Al3B3N5P (P3m1); rev-vdW-DF2; volume of the conventional unit cell 114.2 Å³; number of atoms in the cell 12; volume per atom 9.517 Å³
Ag3CuS2 (I41/amd); RPBE; volume of the conventional unit cell 1027 Å³; number of atoms in the cell 48; volume per atom 21.40 Å³
rock-salt TiC (Fm-3m); SCAN; volume of the conventional unit cell 80.64 Å³; number of atoms in the cell 8
Zn2GeSiN4 (Pc, monoclinic); PET-OMAD-S (machine-learned potential); volume of the conventional unit cell 172.5 Å³; number of formula units Z 2
In2Ra3O5F2 (I4/mmm, tetragonal); DFT-r2SCAN; volume of the conventional unit cell (Z = 2) 419.8 Å³; volume per atom 17.49 Å³
ScCaNaF6 (P3, trigonal); DFT-HSE06; volume of the conventional unit cell 102.6 Å³; number of atoms in the cell 9
Ga2Cd2O5 (R3m, rhombohedral); BEEF-vdW; volume of the conventional unit cell (hexagonal axes, Z = 3) 359.9 Å³
Eu3S4 (I-43d, cubic); AM05; volume of the conventional unit cell (28 atoms) 596.4 Å³; volume per atom 21.30 Å³
Al2Au2Ba (I4/mmm, tetragonal); DFT-r2SCAN; volume of the conventional unit cell (Z = 2) 234.9 Å³; volume per atom 23.49 Å³
In2NiAg (P-6m2, hexagonal); SOGGA; volume of the conventional unit cell 70.26 Å³; number of formula units Z 1; volume per atom 17.56 Å³
Tl3Bi3Se2STe3 (Cm, monoclinic); DFT-r2SCAN; volume of the conventional unit cell 776.8 Å³; number of atoms in the cell 24; volume per atom 32.37 Å³
V2NbS6 (Cm, monoclinic); r²SCAN+D3(BJ); volume of the conventional unit cell (Z = 2) 328.0 Å³